Calculated properties

According to HSE06, orthorhombic Ba₃SrSn₄O₁₂ [Pmmm, #47] has a computed band gap with spin-orbit coupling of 2.65 eV.
At the r²SCAN level, monoclinic Hf₄Pd₂In₅ [P2/m, #10] shows a computed band gap with spin-orbit coupling of 0.00 eV.
According to HSE06, beta-AuSe has a computed band gap with spin-orbit coupling of 0.00 eV. In the lab, AuSe (C2/m) shows a band gap of 0.7 eV (β, bulk).
At the r2SCAN+rVV10 level, monoclinic Y₆PtTe₅ [C2/m, #12] shows a computed band gap with spin-orbit coupling of 0.00 eV.
According to HSE06, cubic ordered ZnSe₀.₈₇₅S₀.₁₂₅ [F-43m, #216] has a computed band gap with spin-orbit coupling of 2.34 eV.
At the r2SCAN+rVV10 level, In5Bi3 [Cmmm] shows a computed band gap with spin-orbit coupling of 0.00 eV. In the lab, In5Bi3 (tetragonal, I4/mcm) shows a band gap of 0 eV (a metal, no gap).
According to HSE06, rhombohedral AuZnBi [R-3m, #166] has a computed band gap with spin-orbit coupling of 0.00 eV.
According to HSE06, Ba18Y11IrMo6O54 [P-1] has a computed band gap with spin-orbit coupling of 0.61 eV.